* K<sub>4</sub>ThS<sub>4</sub> (space group C2/m, monoclinic): SCAN CBM effective mass 0.69 m_e
* Ti<sub>2</sub>Fe<sub>3</sub>P<sub>2</sub> (space group R3m, rhombohedral): DFT-PBEsol (remark: doubtful: two programs disagree under PBEsol) CBM effective mass 1.34 m_e
* HgGa4As4Se (space group R3m): SCAN (remark: doubtful: the gap is so narrow that the bands may be inverted) CBM effective mass 0.02 m_e
* ZrMo<sub>6</sub>S<sub>8</sub> (space group R-3, rhombohedral): DFT (r2SCAN) CBM effective mass 1.20 m_e
* Ca<sub>2</sub>TaMoO<sub>6</sub> (space group C2/m, monoclinic): r²SCAN+U CBM effective mass 0.90 m_e
* columbite-type SnO<sub>2</sub>, -3% biaxial strain in the (100) plane: hybrid DFT (HSE06) CBM effective mass 0.22 m_e [experiment: unstrained SnO2 (P42/mnm): electron mass = 0.3 m_e (density-of-states)]
* C<sub>8</sub>H<sub>24</sub>N<sub>4</sub>P<sub>4</sub> (space group I4<sub>1</sub>/a, tetragonal): r²SCAN+rVV10 CBM effective mass 0.65 m_e
* BaAu2GeTe2Se2 (space group C2): r²SCAN+rVV10 CBM effective mass 0.66 m_e
* Fr2PaBr6 (space group Fm-3m): r²SCAN+rVV10 CBM effective mass 8.20 m_e
* NH<sub>4</sub>RbBr<sub>2</sub> (space group I4<sub>1</sub>/amd, tetragonal): DFT (r2SCAN) CBM effective mass 0.40 m_e
* GeSF<sub>2</sub> (space group Pnna, orthorhombic): r²SCAN+rVV10 CBM effective mass 0.55 m_e
* Al2Ga2SbAs3 (space group Pmm2): DFT (r2SCAN) CBM effective mass 0.15 m_e
* TiPdGe (space group F-43m): DFT (LDA) CBM effective mass 1.14 m_e
* BiXeF9 (space group P-1): r²SCAN+rVV10 CBM effective mass 2.40 m_e
* Zn<sub>4</sub>Sn<sub>3</sub>SiP<sub>8</sub> (space group C2, monoclinic), +2.4% biaxial strain in the (001) plane, other dimensions held: DFT-PBEsol CBM effective mass 0.08 m_e
* C16H20CoMo6N6O22 (space group P-1): r²SCAN+rVV10 CBM effective mass 6.20 m_e
* MgCdZn<sub>2</sub>Se<sub>4</sub> (space group P-42m, tetragonal): DFT (r2SCAN) CBM effective mass 0.14 m_e
* C<sub>12</sub>H<sub>7</sub>BrN<sub>2</sub>O<sub>2</sub>S (space group P-1, triclinic): r²SCAN+rVV10 CBM effective mass 7.10 m_e
* Sn<sub>2</sub>Ge<sub>2</sub>Se<sub>3</sub>Te (space group Pm, monoclinic): DFT (LDA) CBM effective mass 0.35 m_e
* zinc-blende MgSe: HISS+SOC CBM effective mass 0.21 m_e
* Sc2O2S (space group P-3m1): DFT (r2SCAN) CBM effective mass 0.83 m_e
* C3H5NS2 (space group P-1): r²SCAN+rVV10 CBM effective mass 3.10 m_e
* SrMg<sub>2</sub>As<sub>2</sub>O<sub>8</sub> (space group R-3, rhombohedral): DFT (r2SCAN) CBM effective mass 0.43 m_e
* TaCl<sub>2</sub>F<sub>2</sub> (space group Immm, orthorhombic): r²SCAN+rVV10 CBM effective mass 4.10 m_e